Mg3Cu8In (space group P3m1) by DFT-r2SCAN → K0 109 GPa